Simulation summary

| Formula | Symmetry | Functional | Result |
|---|---|---|---|
| Pt<sub>6</sub>CuZn<sub>3</sub> | P2<sub>1</sub>/m, no. 11 | r²SCAN | E_above_hull 63 meV per atom; atomization energy per atom 4.62 eV atom⁻¹; Fermi-level density of states 0.54 per eV per atom; Sommerfeld parameter γ from the bare DOS at E<sub>F</sub> 12.6 mJ/(mol K²); mass per unit volume 16.55 g/cc; heat of formation with spin-orbit effects included -0.354 eV atom⁻¹ |
| Cu4P3Se4 | P-1 | r²SCAN | vib. entropy (50 K) 58 J/(mol K); vib. entropy (100 K) 147 J/(mol K); vib. entropy (200 K) 286 J/(mol K); vib. entropy (298 K) 382 J/(mol K); vib. entropy (600 K) 564 J/(mol K); vib. entropy (1000 K) 703 J/(mol K) |